[rev-vdW-DF2] Sn₂V₂SSe₇ [P3m1]: unit-cell volume (12 atoms) = 262.2 Å³
[DFT (r2SCAN)] NiIrPt₆ [I4/mmm]: unit-cell volume = 234.7 Å³, number of atoms in the cell = 16